Calculated properties

Formula	Space group	Method	Remark	Result
Ru3Ir	P6_3/mmc, No. 194	DFT (r2SCAN)	-	total spin moment per formula unit 0.00 μB
RhIn2Si2	C2/m, No. 12	DFT (r2SCAN)	-	total magnetic moment per formula unit 0.00 μB
Si2Se	Cmcm	optB86b-vdW	-	magnetic moment 0.00 μB per formula unit
B2 CoFe	-	DFT (PBE)	-	magnetic moment 4.53 μB per formula unit
Ba2RuTaO6	Fm-3m	DFT-LDA	-	magnetic moment 0.95 μB per formula unit
thortveitite-type Ca2As2O7	-	hybrid DFT (HSE06)	-	net moment 0.00 μB/formula unit
Ba2CaO3	P-3m1, No. 164	DFT (r2SCAN)	-	net magnetic moment per formula unit 0.00 μB
Co8N	Fm-3m, No. 225	DFT (r2SCAN)	-	total spin moment 13.44 μB per formula unit
NdRuSi3	I4mm, No. 107	PBEsol+U	doubtful: the cell isn't fully relaxed; other calculations of this phase find no net moment	net magnetic moment per formula unit 3.07 μB
Ca4U2O9	Cc, No. 9	DFT (r2SCAN)	-	net moment 0.00 μB per formula unit
bixbyite Sc2O3	-	r2SCAN0	-	net magnetic moment per formula unit 0.00 μB
Li3CrH2O2	Cmmm, No. 65	PBE0	-	net moment 0.00 μB/formula unit
WSeF2	P31m, No. 157	r2SCAN+U+rVV10	the magnetic order is undecided	magnetic moment 1.0 μB/formula unit
ScCo2P2	P-3m1, No. 164	DFT (r2SCAN)	-	magnetic moment 0.00 μB per formula unit
HfMnCoPt	Pmmm	DFT-LDA	another spin order may be lower	magnetic moment per formula unit 3.49 μB
TiCl2	P-3m1, No. 164	optB88-vdW	doubtful	total magnetic moment 0.21 μB per formula unit